Computed values

Task: estimate the r2SCAN result for CuYEuSeS2 (No. 63).
Answer: site moments (Eu) 6.85 μB

Q: What does r²SCAN+rVV10 give for Y2MnFeCl2 (P3m1)?
A: The site moments (Mn) is 2.28 μB and the site moments (Fe) is -1.83 μB.

Q: What does r²SCAN+U give for Na2CaMoF8 (Pmmm)?
A: The site moments (Mo) is 1.20 μB.

Task: estimate the r²SCAN+rVV10 result for Rb3Ce2USe6 (C2/m).
Answer: site moments (Ce) 1.04 μB and site moments (U) 2.70 μB

Q: What does r²SCAN+U give for PtMnCuO6 (No. 15)?
A: The site moments (Cu) is 0.80 μB, the site moments (Mn) is -2.60 μB and the site moments (Pt) is 0.36 μB.

Q: What does r2SCAN give for Ca4AgO5 (I4/m)?
A: The site moments (Ag) is 0.05 μB.

Task: estimate the r2SCAN result for Mn2CrV (No. 123).
Answer: site moments (V) -2.13 μB, site moments (Cr) -2.91 μB and site moments (Mn) 3.34 μB

Q: What does r2SCAN give for Nb2RaF11 (No. 72)?
A: The site moments (Nb) is 0.24 μB.